Calculations on Rb2Cu3CoF12 (P-1) with r2SCAN+U yield an energy above hull (E_hull) of 0.0 meV/atom and a mass density of 4.12 g/cm³.
Calculations on AgBiSnS3 (P21/m) with r2SCAN+rVV10 yield an energy above hull (E_hull) of 111 meV/atom, a crystal binding energy relative to isolated atoms of 3.36 eV atom⁻¹, a mass density of 6.06 g/cm³ and a formation enthalpy with spin-orbit coupling of -0.240 eV atom⁻¹.
With r2SCAN+rVV10, we obtain for RbSrHgCl5 (C2/c) an energy above hull (E_hull) of 85 meV/atom, a crystal binding energy relative to isolated atoms of 3.20 eV atom⁻¹, a mass density of 3.48 g/cm³ and a formation enthalpy with spin-orbit coupling of -1.934 eV atom⁻¹.
Calculations on Ra2NpAmO6 (P-1) with r2SCAN+U yield an energy above hull (E_hull) of 8 meV/atom and a mass density of 9.71 g/cm³.